First-principles data

| Compound | Space group | Case | Functional | Theoretical band gap [eV] | experimental value |
|---|---|---|---|---|---|
| Li2SrSnTe4 | I-42m | - | HSE06 | 1.15 | - |
| triclinic In₃TlH₄O₄ | #1 | - | HSE06+D3(BJ) | 0.92 | - |
| orthorhombic Ti₂Ru intermetallic | #63 | (010) facet, 13.2-Å-thick slab | PBEsol | 0.00 | - |
| orthorhombic Pd₂CaAsP₃ | #44 | biaxially strained by -1.2% in the (001) plane | WC | 0.00 | - |
| orthorhombic Ru₂LaGe₂N | #69 | - | HSE06 | 0.00 | - |
| orthorhombic TaAuLi₂Se₂S₂ | #42 | - | LDA | 0.50 | - |
| orthorhombic Ra₃USe₇ (radium uranium selenide) | #44 | - | HSE06 | 1.80 | - |
| orthorhombic Mg₂CdSe₃ (magnesium cadmium selenide) | #36 | - | r2SCANh | 3.11 | - |
| tetragonal Mg₅Pd₄Ga intermetallic | #123 | - | r2SCAN | 0.00 | - |
| t-zirconium(IV) oxide | - | uniaxially strained by +1% along [001] | r2SCAN | 4.65 | unstrained ZrO2 (tetragonal, P42/nmc): band gap = 5.8 eV |
| monoclinic NbOBrI₂ | #12 | under an applied pressure of 2 GPa | vdW-DF3-opt1 | 0.70 | - |
| orthorhombic AuHSe | #39 | - | HSE06+D3(BJ) | 1.23 | - |
| MgTi3N | Cmcm | - | r2SCAN | 0.00 | - |
| cubic CsAg intermetallic | #225 | - | HSE06 | 1.24 | - |
| monoclinic Zn₂Ba₂AsPO | #8 | - | HSE06 | 1.56 | - |
| tetragonal Rb₂NaNiF₆ (rubidium sodium nickel fluoride) | #139 | - | GW (G0W0 from r2SCAN) | 3.78 | - |